r2SCAN+rVV10 run on copper monobromide-IV finished: distance to the convex hull = 50 meV atom⁻¹, cohesive energy Ec = 3.11 eV per atom, calculated density = 5.58 g/cm³ [expt.: CuBr (F-43m): cohesive energy 132.8 kcal/mol; CuBr (γ, F-43m): density 5.26 g/cm³ (X-ray density)]